Simulation summary

r2SCAN+U predicts that BiIrNiO₆ in P4₂nm, No. 102 (at a temperature of 600 K) has a lattice component of thermal conductivity (κl) of 5.2 W m⁻¹ K⁻¹, a lattice thermal conductivity without isotope scattering of 5.2 W m⁻¹ K⁻¹, a κ_lat (grain size 100 nm) of 3.7 W m⁻¹ K⁻¹, a thermal diffusivity due to phonons of 1.6 mm²/s, an isochoric heat capacity Cv of 3.29 MJ/(m³ K) and a heat-capacity-weighted anharmonic phonon linewidth as a percentage of frequency of 2.9.
r2SCAN gives Cr3Si-type Nb₃Si (at a temperature of 600 K) (remark: metallic, and in good metals electrons carry most of the heat; by r2SCAN, their part is 6.5 W/(m K) at 300 K; the lattice part leaves out scattering by electrons, so may be too high) a lattice component of thermal conductivity (κl) of 6.4 W m⁻¹ K⁻¹, a lattice thermal conductivity without isotope scattering of 6.4 W m⁻¹ K⁻¹, a κ_lat (grain size 100 nm) of 4.3 W m⁻¹ K⁻¹, a thermal diffusivity due to phonons of 2.6 mm²/s, an isochoric heat capacity Cv of 2.46 MJ/(m³ K) and a heat-capacity-weighted anharmonic phonon linewidth as a percentage of frequency of 4.7.